* HfZrZn4 [F-43m]: DFT-r2SCAN log moment slope with log volume 0.43, hydrostatic bulk modulus 118 GPa